DFT results

| formula | symmetry | method | result |
|---|---|---|---|
| monoclinic Co$_{4}$NiIr$_{3}$ | C2/m | r2SCAN | saturation magnetisation μ_0M_s 1.33 T; spin polarization at the Fermi level -46 % |
| rhombohedral Sc$_{4}$Co$_{2}$CuZn | R$\bar{3}$m | r2SCAN | saturation magnetisation μ_0M_s 0.075 T; spin polarization at the Fermi level 11 % |
| Sr2FePdO6 | R-3 | r2SCAN+U | saturation magnetisation μ_0M_s 0.097 T; spin polarization at the Fermi level -83 % |
| monoclinic NaCu$_{2}$MnCl$_{6}$ | C2/c | r2SCAN+U | saturation magnetisation μ_0M_s 0.21 T; spin polarization at the Fermi level 100 % |
| triclinic C$_{12}$H$_{38}$CuN$_{16}$O$_{12}$ | P$\bar{1}$ | r2SCAN+rVV10 | saturation magnetisation μ_0M_s 0.018 T |
| orthorhombic Ti$_{3}$TaNb$_{4}$ | Immm | r2SCAN | saturation magnetisation μ_0M_s 0.22 T; spin polarization at the Fermi level 12 % |
| trigonal NiAlIrO$_{6}$ | P$\bar{3}$1c | r2SCAN+U | saturation magnetisation μ_0M_s 0.003 T; spin polarization at the Fermi level -82 % |
| orthorhombic Fe$_{2}$Rh | Cmmm | r2SCAN | saturation magnetisation μ_0M_s 2.12 T; spin polarization at the Fermi level -20 % |
| hexagonal Ba$_{5}$Nb$_{3}$O$_{3}$F$_{20}$ | P6$_{3}$/m | r2SCAN | saturation magnetisation μ_0M_s 0.024 T |
| U2Mo3Si4 | P21/c | r2SCAN | saturation magnetisation μ_0M_s 0.32 T; spin polarization at the Fermi level 32 % |
| Co3Ni12Cu | P4/mmm | r2SCAN | saturation magnetisation μ_0M_s 0.98 T; spin polarization at the Fermi level -68 % |
| hexagonal Y$_{6}$GaAs$_{2}$ | P$\bar{6}$2m | r2SCAN+rVV10 | saturation magnetisation μ_0M_s 0.31 T; spin polarization at the Fermi level -58 % |